Simulation summary

Mo₃SeCl₇ [Cm] by hybrid DFT (HSE06) => theoretical band gap 2.2 eV
platinum diarsenide (PtAs₂) [C2/c] by hybrid DFT (HSE06) => theoretical band gap 1.2 eV [measured: PtAs2 (Pa-3): band gap = 0.5 eV]
Mn₂PuGdAs₂O₂ [P4mm] by hybrid DFT (HSE06) => theoretical band gap 1.2 eV
CuLiRbAs [P2₁/m] by hybrid DFT (HSE06) => theoretical band gap 1.3 eV
BaCaAg4 [Pmmm], 1 + 1 superlattice by DFT (r2SCAN) => theoretical band gap 0.0 eV
Be₂B₆O₁₁ [P1̄] by hybrid DFT (HSE06) => theoretical band gap 9.3 eV
wurtzite cadmium oxide, +1% axial strain in the [11̄00] direction by DFT (r2SCAN) => theoretical band gap 0.2 eV [measured: unstrained CdO (rock-salt, Fm-3m): band gap = 0.8 eV (298 K, indirect)]
Y2AtBr2 [C2/m] by hybrid DFT (HSE06) => theoretical band gap 1.0 eV
NiPd₂Pt₃Co₄(110) surface [P4/mmm], 3.8 Å thin film by DFT-PBEsol => theoretical band gap 0.0 eV
Zn₂Pb₂SeTe₃ [P4̄m2], lattice parameters set to Cd₂Zn₂SeTe₃ values by AM05 => theoretical band gap 0.2 eV
ScGeNbO₆ [P4₂nm] by hybrid DFT (HSE06) => theoretical band gap 3.6 eV
Sc₂Se [P4/nmm] by HSE03 => theoretical band gap 0.0 eV
cesium nitrite (CsNO₂) [Cm] by DFT (LDA) => theoretical band gap 2.4 eV
In3GaAl8As12 [Cm] by DFT (LDA) => theoretical band gap 1.0 eV
Rb3Sm2AcTe6 [C2/m] by hybrid DFT (HSE06) (remark: 4f levels left out) => theoretical band gap 2.1 eV
B27 titanium monosilicide, (001) in-plane biaxial strain of -1% by PBEsol+DMFT => theoretical band gap 0.0 eV [measured: unstrained TiSi (Pnma): band gap = 0 eV (metallic, no gap)]